Simulation summary

formula	space group	system	functional	remark	result
Sn3Ir4MgLa2	P-4m2	-	r2SCAN	-	occupation n_5d per La atom 2.0; lanthanum 5d band centre (filled states only, Fermi level at zero) -2.67 eV; occupation n_4f per La atom 0.2; lanthanum 4f band centre (filled states only, Fermi level at zero) -1.84 eV; occupation n_5d per Ir atom 8.2; iridium 5d band centre (filled states only, Fermi level at zero) -2.53 eV
Zn8InO5(BO3)2(OH)3	C2	-	r²SCANh	-	theoretical lowest direct bandgap 3.27 eV; theoretical band-gap energy (incl. SOC) 3.21 eV; crystal density 4.19 g/cm3; energy relative to the most stable decomposition products 135 meV/atom
MnCa2N3	P-1	T = 300 K	r2SCAN	-	frequency ω at which the normalized cumulative κL of 100 nm grains reaches 50% 98 cm^-1; frequency ω at which the normalized cumulative κL of 100 nm grains reaches 90% 266 cm^-1
Cr2MnTeO8	Cmmm	-	r²SCAN+U	-	mh* (∥ c) 2.3 m₀; hole eff. mass (a direction) 5.4 m₀; hole effective mass along b 6.6 m₀
NaLiMnO3	C2/m	-	r²SCAN+U	-	average Bader volume per Na atom 6.8 Å^3; average Bader volume per Li atom 3.2 Å^3; average Bader volume per Mn atom 6.8 Å^3; average Bader volume per O atom 13.3 Å^3
Cu6PtCo	P-6m2	-	rMS-RPBEl	-	mean atomic volume 12.1 Å³/atom
CuYCaSe2S	Cmcm	-	r2SCAN	-	B/G 2.25; longitudinal wave velocity 4.46 km/s; transverse sound velocity 2.36 km/s; Debye-averaged speed of sound 2.64 km/s; characteristic Debye temperature Θ 280 K; theoretical minimum κL 0.65 W/m-K
YAg2Pb2	I4/mmm	-	PBEsol	without LO-TO splitting	highest phonon wavenumber at q = 0 (without LO–TO splitting) 144 cm^-1